Simulation summary

r2SCAN gives cubic CuMn4S8 in F-43m an occupation n_3d per Cu atom of 9.6, a Cu 3d-band center vs. E_F (occupied states) of -2.72 eV, an occupation n_3d per Mn atom of 5.2, a Mn 3d-band center vs. E_F (occupied states) of -4.00 eV, an occupation n_3p per S atom of 4.7 and a S 3p-band center vs. E_F (occupied states) of -3.84 eV.

r²SCAN+rVV10 predicts that orthorhombic Cs2NaScP2 in Ibam has an occupation n_5p per Cs atom of 5.9, a cesium 5p band centre (filled states only, valence band top at zero) of -9.52 eV, an occupation n_3d per Sc atom of 1.7, an occupation n_3p per P atom of 4.5 and a phosphorus 3p band centre (filled states only, valence band top at zero) of -1.09 eV.

r²SCAN+rVV10 predicts that rhombohedral Rb4HgBi2 in R-3m has an occupation n_4p per Rb atom of 6.0, a rubidium 4p band centre (filled states only, valence band top at zero) of -12.08 eV, an occupation n_5d per Hg atom of 9.9, a mercury 5d band centre (filled states only, valence band top at zero) of -7.04 eV, an occupation n_6s per Bi atom of 1.8 and a bismuth 6s band centre (filled states only, valence band top at zero) of -9.73 eV.

r2SCAN predicts that KSn2(PO4)3 in R-3 has an occupation n_3p per K atom of 6.0, a potassium 3p band centre (filled states only, valence band top at zero) of -10.53 eV, an occupation n_5s per Sn atom of 0.6, a tin 5s band centre (filled states only, valence band top at zero) of -8.05 eV, an occupation n_5p per Sn atom of 0.9 and a tin 5p band centre (filled states only, valence band top at zero) of -5.48 eV.

r²SCAN+rVV10 predicts that orthorhombic La2NTe in Cccm has an occupation n_5s per Te atom of 1.7, a tellurium 5s band centre (filled states only, valence band top at zero) of -11.39 eV, an occupation n_5p per Te atom of 4.6 and a tellurium 5p band centre (filled states only, valence band top at zero) of -3.04 eV.

r2SCAN predicts that hexagonal Tm5Pt3 in P63/mcm has an occupation n_5d per Tm atom of 2.1, a Tm 5d-band center vs. E_F (occupied states) of -2.52 eV, an occupation n_5d per Pt atom of 9.0 and a Pt 5d-band center vs. E_F (occupied states) of -3.87 eV.

r2SCAN predicts that orthorhombic BaZn5Ga7 in Imm2 has an occupation n_5p per Ba atom of 5.9, a Ba 5p-band center vs. E_F (occupied states) of -13.74 eV, an occupation n_3d per Zn atom of 10, a Zn 3d-band center vs. E_F (occupied states) of -7.93 eV, an occupation n_4s per Ga atom of 1.4 and a Ga 4s-band center vs. E_F (occupied states) of -5.88 eV.

r2SCAN predicts that orthorhombic Ba2Ag3In5 in Ibam has an occupation n_5p per Ba atom of 6.0, a Ba 5p-band center vs. E_F (occupied states) of -13.77 eV, an occupation n_4d per Ag atom of 9.8, an Ag 4d-band center vs. E_F (occupied states) of -4.94 eV, an occupation n_5s per In atom of 1.3 and an In 5s-band center vs. E_F (occupied states) of -5.34 eV.